Simulation summary

SrCrF6 in R-3m; LDA; bulk modulus K: 96 GPa
Rh$_4$SnSb$_{12}$ in Im$\bar{3}$, #204; r²SCAN; volume: 24.2 Å3/atom
ZnSnP$_2$ (101) [I$\bar{4}$2d]/CuInS$_2$ (101) [I$\bar{4}$2d] heterostructure, fit 2; r²SCAN+rVV10 (remark: this method missed its lab check); conduction band offset E$_c$(film) − E$_c$(substrate): 0.96 eV
AuSbO$_3$ in C2/m, #12, $\mathrm{C_{O}}$, 8j, frac. coords. 0.13 0.19 0.33; r²SCAN with HSE06 band edges (remark: further charges may be stable; The perfect crystal gains by a distortion that a defect or a carrier set off in another calculation, so it is probably unstable at 0 K, and these numbers are for the undistorted form); zero-phonon line for electron capture in charge state 0: 0.36 eV; d$_{FC}$ (electron capture, initial charge state 0): 0.26 eV; average phonon energy for electron capture in charge state 0: 47 meV; classical barrier for electron capture by multiphonon emission at a center of charge 0: 0.01 eV
La3Zn2Al3 in Cmcm; r²SCAN; g(E$_F$): 0.35 per eV per atom
CaSnV$_2$O$_8$ in C2/m, #12; r²SCAN; RMS atomic displacement (Ca, a axis, 298 K): 0.120 Å; b-axis RMS displacement of Ca at 298 K: 0.128 Å; rms displacement of Ca along c at 298 K: 0.080 Å; RMS atomic displacement (Sn, a axis, 298 K): 0.081 Å; b-axis RMS displacement of Sn at 298 K: 0.071 Å; rms displacement of Sn along c at 298 K: 0.074 Å
HgC3NH4Cl2 in P-1; r²SCAN+rVV10; shear modulus μ: 6.3 GPa; E-modulus: 16.6 GPa; Poisson coefficient: 0.31; density ρ: 3.63 g/cm3; incompressibility K: 13.7 GPa; A$_U$: 2.8
TiNbRhAu in P4mm, #99; r²SCAN; ħω_p: 5.25 eV; root mean square (RMS) electron velocity on the Fermi surface: 4.06 ×10⁵ m/s; figure of merit ρ$_{0λ}$: 7.91 ×10⁻¹⁶ Ω m²; smallest intraband plasma frequency: 4.48 eV; plasma frequency along the direction where it is highest: 5.60 eV; resistivity scaling figure of merit ρλ for the best axis: 6.92 ×10⁻¹⁶ Ω m²
(001) Li$_3$Zn$_3$ScTi$_5$O$_{16}$ surface in P2$_1$, #4; r²SCAN (remark: may be polar); specific surface energy: 1.40 J m⁻²
Co$_4$SnSe$_8$ in F$\bar{4}$3m, #216, T = 600 K; r²SCAN; lattice thermal conductivity: 3.5 W/m·K; lattice thermal conductivity without isotope scattering: 3.6 W/m·K; κ$_{ph}$ with boundary scattering for 100 nm grains: 2.4 W/m·K; phonon thermal diffusivity: 1.8 mm²/s; ρc_v: 1.94 MJ/(m³ K); mode-heat-capacity-weighted average anharmonic linewidth as a percentage of frequency: 1.9
RaFeAtO6 in P312; r²SCAN+U; Fe-site μ$_{spin}$ magnitude (incl. SOC): 4.00 μB
TaWV$_2$C$_4$ in C2/m, #12; HSE06; DOS within ~0.2 eV of E$_F$: 0.296 states/eV per atom
Li$_5$CrBr$_4$Cl$_4$ in Cmmm, #65; r²SCAN+U shifted to the HSE06 gap; static refractive index n(0): 1.86; electronic dielectric constant: 3.44; real part of the complex refractive index at 589 nm: 1.91; long-wavelength birefringence: 0.056; Δn(589 nm): 0.079; Abbe number V$_d$: 19
(110) Nb$_8$Rh surface in I4/mmm, #139, slab thickness = 20.5 Å; PBEsol; DOS within ~0.2 eV of E$_F$: 0.890 states/eV per atom
BaMgGe$_2$ in Pnma, #62; r²SCAN; electric field gradient V$_{zz}$ at Ba: 4.66 ×10²¹ V/m²; EFG asymmetry (Ba): 0.60; Ba quadrupolar coupling magnitude: 26.6 MHz; maximum barium nuclear quadrupole resonance (NQR) frequency: 14.1 MHz; electric field gradient V$_{zz}$ at Mg: -0.93 ×10²¹ V/m²; EFG asymmetry (Mg): 0.45
SrAu$_9$Al$_2$ in I4$_1$/amd, #141; r²SCAN; bare conduction-electron plasma energy E$_p$: 4.59 eV; lowest principal unscreened plasma frequency: 4.42 eV; localized surface plasmon resonance quality factor −ε$_1$/ε$_2$ at 633 nm: 2.0; solar absorptance of an opaque sample: 22 %; daylight transmission at 10 nm thickness: 42 %; hyperbolic bandwidth: 0.00 eV
LiNO3·3H2O in Cmcm; r²SCAN+rVV10 shifted to the HSE06 gap; refractive index for 589 nm light polarised parallel to the a-axis: 1.39; n$_b$(589 nm): 1.59; real part of the refractive index for E ∥ c at 589 nm: 1.57 [lab value: refractive index 1.49 (single crystal, at 589 nm, middle principal value)]
InGaN2 in Pmc21; r²SCAN with spin–orbit coupling; valence-band spin splitting: 0.00 meV; spin-orbit-induced spin splitting in the conduction band: 0.00 meV
Mg6Pt5 in Cmmm; r²SCAN; reflectance at 450 nm: 61 %; reflectance at 550 nm: 61 %; reflectance at 633 nm: 66 %; reflectance at 650 nm: 67 %
LaNb$_7$O$_{19}$ in P321, #150; HSE06; electronic dielectric constant: 5.29; optical index n: 2.30; birefringence magnitude: 0.037; below-bandgap Fresnel reflectance: 0.155; α$_e$: 47.9 Å³ per formula unit
TiRh2Al in Fm-3m; rVV10; formation energy per atom: -0.95 eV atom⁻¹
BaSc$_2$Bi$_2$S in P4/mmm, #123; r²SCAN+rVV10; reflectance dip wavelength: 700 nm; reflectivity at the dip: 35 %
ordered Sr$_{0.8}$Ba$_{0.2}$S in I4/mmm, #139; r²SCAN+D4; one-third of the trace of the high-frequency dielectric tensor: 4.297; isotropically averaged refractive index n(λ → ∞): 2.073; signed birefringence (n$_ε$ − n$_ω$): -0.002
Sr$_2$UCdO$_6$ in Fm$\bar{3}$m, #225; PBEsol (remark: without LO-TO splitting); highest-frequency Γ mode without LO–TO splitting: 792 1/cm